According to r2SCAN+U shifted to the HSE06 gap, trigonal Cs2Cr(NO3)5 [No. 154] has a refractive index for 589 nm light polarised normal to the c axis of 1.69 and an index of refraction for c-polarized light (589 nm) of 1.59.